formula & symmetry & theory & permittivity at 633 nm (ε1) & permittivity at 633 nm (ε2) \\
\hline
Nb3Pt4Al2 & C2/m & DFT-r2SCAN & -2.3 & 30 \\
SrRhO$_3$ & Cmcm & DFT-r2SCAN & 8.6 & 4.3 \\
Hf4Ir3Cu & Pmm2 & DFT-r2SCAN & 3.6 & 19 \\
Ba$_2$Bi$_3$ & Immm & r2SCAN+rVV10 & 2.5 & 15 \\